Calculated properties

At the DFT-r2SCAN level, a 2D form of Ti2PSe2 (bilayer, 0° twist, Se atop Ti) shows an electronic density of states near the Fermi level (within about 0.2 eV) of 0.385 states/eV per atom.
At the DFT-HSE06 level, Co4Rh (I4/m) (+2% biaxial strain in the (001) plane) shows an electronic density of states near the Fermi level (within about 0.2 eV) of 0.495 states/eV per atom, a spin polarisation near the Fermi level of -53.07 %, a largest single-site spin moment (m_max) of 2.115 μB, an E_strain of 3.134 meV/atom and a mean in-plane stress (negative in compression) of 1.534 GPa.